Computed values

Calculations on C2H12Ga2N2 [P2_1/c, monoclinic] with HSE06+D3 yield a volume of 9.7 Å^3/atom. With r2SCAN+rVV10, we obtain for C15H17N5S2 [P-1] a volume of 9.5 Å^3/atom. Calculations on CaAgAsO4 [Cmcm, orthorhombic] with N12 yield a volume of 13.7 Å^3/atom. Calculations on CrZn3 intermetallic [Cmcm, orthorhombic] with DFT-r2SCAN yield a volume of 14.2 Å^3/atom.